Calculated properties

SnSi13 in R3m, no. 160 was studied in PET-OMat-S (machine-learned potential), where its elastic constant C44 equals 47.28 GPa, its Poisson's ratio (Voigt–Reuss–Hill average) equals 0.224, its Vickers hardness (empirical model) equals 8.219 GPa, its longitudinal sound speed in the polycrystalline material equals 7.546 km s⁻¹, its v_t (polycrystal) equals 4.499 km s⁻¹ and its Debye temperature from elastic constants equals 534.5 K.
CsRbMg2SbP in P-3m1, no. 164 was studied in PET-OMat-S (machine-learned potential), where its elastic constant C44 equals 9.88 GPa, its Poisson's ratio (Voigt–Reuss–Hill average) equals 0.235, its longitudinal sound speed in the polycrystalline material equals 3.576 km s⁻¹, its v_t (polycrystal) equals 2.106 km s⁻¹ and its Debye temperature from elastic constants equals 209.8 K.
Within GGA-PBEsol, Hg4Zn2S3Se3 in P3m1 is found to have an elastic constant C44 of 15.74 GPa, a Poisson's ratio (Voigt–Reuss–Hill average) of 0.363, a longitudinal sound speed in the polycrystalline material of 3.402 km s⁻¹, a v_t (polycrystal) of 1.580 km s⁻¹ and a Debye temperature from elastic constants of 181.5 K.
Within PET-OMat-S (machine-learned potential), SrPdCu4 in P-6m2 is found to have an elastic constant C44 of 40.78 GPa, a Poisson's ratio (Voigt–Reuss–Hill average) of 0.318, a longitudinal sound speed in the polycrystalline material of 4.257 km s⁻¹, a v_t (polycrystal) of 2.199 km s⁻¹ and a Debye temperature from elastic constants of 287.0 K.